Simulation summary

hybrid DFT (HSE06) gives a vacancy of Sn next to a vacancy of Sn in α-SnO in P4/nmm (remark: v_Sn–v_Sn(-4) may not be converged) a M_tot (q = -4) of 0 μB.
DFT (r2SCAN) gives rhombohedral AlMg2BiO6 in R3 (remark: signs depend on the cell's orientation) a NLO coefficient d33 of 8.10 pm/V, a NLO coefficient d22 of -6.45 pm/V, a NLO coefficient d11 of 5.49 pm/V and a NLO coefficient d31 of -0.50 pm/V.
r²SCAN+rVV10 gives the (0001) surface of Li2Sn2Te3 in R-3m an E_surf of 0.35 J m⁻².
hybrid DFT (HSE06) gives triclinic EuCr2P4O14 in P-1 a highest Eu on-site moment magnitude within atom-centered spheres of 6.79 μB and a highest Cr on-site moment magnitude within atom-centered spheres of 2.45 μB.
DD-RSH-CAM predicts that N-site S (S_N) in monoclinic Hf3O3N2 in Cm (2a position with (x, y, z) = (0.82, 0, 0.06)) (remark: further charges may be stable) has a transition level ε(+/-) measured from the VBM of 4.52 eV, a transition level ε(+/-) measured down from the CBM of 0.84 eV, a transition level ε(-/2-) measured from the VBM of 4.75 eV, a transition level ε(-/2-) measured down from the CBM of 0.61 eV, a transition level ε(2-/3-) measured from the VBM of 5.13 eV and a transition level ε(2-/3-) measured down from the CBM of 0.23 eV.
DFT (r2SCAN) gives hexagonal IrRu5 in P-62m a density of states at the Fermi level with spin-orbit coupling of 0.72 per eV per atom and a cohesion energy calculated with SO coupling of 6.19 eV per atom.
r²SCAN with spin–orbit coupling predicts that monoclinic Al3AsTe3 in Cm (remark: The undoped crystal's own electrons and holes change the coefficient by 10 μV/K or more up to 10¹⁹ per cm³ at 900 K, and the second set's often at heavier doping and lower temperature too. Those values hang on the gap, and on giving electrons and holes the same relaxation time. r2SCAN usually makes a gap too narrow. HSE06 gives these bands a gap of 1.13 eV) has an intrinsic carrier density at 600 K of 3.1e+16 cm^-3 and an intrinsic carrier density at 900 K of 8.6e+17 cm^-3.
PET-OMat-S (machine-learned potential) gives tetragonal CdNi2Pt3 in P4/mmm a C44 of 77.64 GPa, a Poisson's ratio (Voigt–Reuss–Hill average) of 0.360, a speed of sound (longitudinal, polycrystalline) of 4.110 km s⁻¹, an isotropic aggregate VS of 1.923 km s⁻¹ and a Debye temperature from elastic constants of 263.4 K.
DFT (r2SCAN) predicts that FeCoIrGa in F-43m has a reflectivity at 450 nm of 52 %, a reflectivity at 550 nm of 61 %, a reflectivity at 633 nm of 56 % and a reflectivity at 650 nm of 55 %.
MACE-MPA-0 (machine-learned potential) gives tetragonal CoMnSi4 in P4/mmm (constrained to the MnOsSi4 lattice) a softest optical mode frequency at q = 0 (negative if unstable) of 93.63 cm^-1.
MS1 predicts that tetragonal Na2HOCl in P4mm (remark: doubtful: it includes the strain energy of another functional's geometry) has a ΔHf of -1.58 eV per atom.
DFT (LDA) predicts that tetragonal MgB2GeN4 in I-42m has a me* of 0.59 m_e.
DFT (r2SCAN) gives tetragonal NiFeHfSc in P4mm a density of states at the Fermi level with spin-orbit coupling of 0.47 per eV per atom and a cohesion energy calculated with SO coupling of 5.06 eV per atom.
PET-OMat-S (machine-learned potential) predicts that orthorhombic V2MgO5 in Cmcm (uniaxially strained by +2.4% along [001], zero transverse strain) has a strain energy per atom of 3.278 meV per atom and a uniaxial normal stress (compression negative) of 3.284 GPa.
DFT (r2SCAN) predicts that Sr2GaTaO6 in C2/m (at 300 K) has a cubic anharmonic force as a percentage of the harmonic force at classical thermal displacements of 13, a percentage contribution of four-phonon processes to the scattering of heat-carrying phonons of 16 and a coherence contribution to lattice thermal conductivity in percent of 12.
DFT (r2SCAN) gives cubic Ga2In6PdO8 in Fm-3m (300 K) a 50% thermal conductivity accumulation frequency of 54 cm^-1 and a 90% thermal conductivity accumulation frequency of 123 cm^-1.